First-principles data

r2SCAN with HSE06 band edges predicts that a largely disordered Ir$_3$Pb/amorphous ZrO$_2$ stack, with 4.5 O/nm² at the interface (remark: a learned potential made the glass; doubtful) has a φ$_{Bp}$ of 2.671 eV.

r2SCAN with HSE06 band edges gives a crystalline Lu/amorphous ZrO$_2$ stack (remark: a learned potential made the glass; doubtful) a φ$_{Bp}$ of 4.395 eV.

r2SCAN with HSE06 band edges gives a CoSb/amorphous ZrO$_2$ stack (remark: a learned potential made the glass; doubtful) a φ$_{Bp}$ of 3.218 eV.

r2SCAN with HSE06 band edges gives AuIr on amorphous HfO2 (remark: a learned potential made the glass; doubtful) a φ$_{Bp}$ of 3.16 eV.